Calculated properties

a-Ge$_3$N$_4$ on top of Ge(100), slab 3 of 3 by r2SCAN+rVV10 (remark: an idealized interface; not checked against measurements) -> inverse interface capacitance with frozen ions -0.2 m²/F, added equivalent oxide thickness with frozen ions -0.1 Å
hexagonal Si$_3$N$_4$(0001) on top of Mo(111) by r2SCAN+rVV10 (remark: an idealized interface; this method failed its lab check) -> inverse interface capacitance with frozen ions -1.6 m²/F, added equivalent oxide thickness with frozen ions -0.6 Å
MgAl$_2$O$_4$(100) on top of Cu(100) by r2SCAN+rVV10 (remark: an idealized interface; this method failed its lab check) -> inverse interface capacitance with frozen ions 0.4 m²/F, added equivalent oxide thickness with frozen ions 0.1 Å
cubic ZrO$_2$(111) on top of hexagonal Co(0001) by r2SCAN+rVV10 (remark: an idealized interface; this method failed its lab check) -> inverse interface capacitance with frozen ions -0.8 m²/F, added equivalent oxide thickness with frozen ions -0.3 Å
BaF$_2$(110) on top of SrRuO$_3$(100) by r2SCAN+rVV10 (remark: an idealized interface; this method failed its lab check) -> inverse interface capacitance with frozen ions 7.0 m²/F, added equivalent oxide thickness with frozen ions 2.4 Å
BaF$_2$(111) on top of hexagonal Co(0001) by r2SCAN+rVV10 (remark: an idealized interface; this method failed its lab check) -> inverse interface capacitance with frozen ions -1.4 m²/F, added equivalent oxide thickness with frozen ions -0.5 Å
MgF$_2$(100) on top of 1L-WS$_2$ by r2SCAN+rVV10 (remark: an idealized interface; this method failed its lab check) -> inverse interface capacitance with frozen ions 15.9 m²/F, added equivalent oxide thickness with frozen ions 5.5 Å